Calculated properties

Q: What does r2SCAN+rVV10 give for monoclinic K3LaNp2Te6 (C2/m)?
A: The net magnetic moment is 8.00 μB per formula unit.

Task: estimate the DFT-PBEsol result for hexagonal CoNiAg2 (P-6m2) (remark: another spin order may be lower).
Answer: total magnetic moment 2.01 μB per formula unit

Task: estimate the DFT (r2SCAN) result for orthorhombic Mg2TcO4 (Imm2).
Answer: magnetic moment 0.00 μB per formula unit

Task: estimate the DFT (r2SCAN) result for trigonal CaMn2Bi2 (P-3m1) (remark: not the ground state).
Answer: net moment 9.86 μB/formula unit

Q: What does DFT (r2SCAN) give for orthorhombic RhGaAl (C2221)?
A: The total magnetic moment is 0.00 μB/formula unit.

Q: What does DFT (r2SCAN) give for cubic La3Fe4Si4 (I-43m)?
A: The total spin moment per formula unit is 0.00 μB.

Q: What does DFT (r2SCAN) give for monoclinic Zr4NiSi4 (C2/m)?
A: The net moment is 0.00 μB/formula unit.

Task: estimate the DFT (r2SCAN) result for orthorhombic LaMn2SiN (Cmcm).
Answer: total magnetic moment 0.00 μB/formula unit

Q: What does DFT-PBEsol give for monoclinic Co3PtAl2 (Cm) (remark: another spin order may be lower)?
A: The magnetic moment is 2.29 μB per formula unit.

Q: What does DFT (r2SCAN) give for Ba3TiS5 (I4/mcm)?
A: The magnetic moment per formula unit is 0.00 μB.

Q: What does DFT-PBEsol give for cubic NiIr7 (Fm-3m)?
A: The M_tot per f.u. is 2.03 Bohr magnetons.

Task: estimate the rev-vdW-DF2 result for hexagonal Na2CuSb (P63/mmc).
Answer: net moment per formula unit 0.00 μB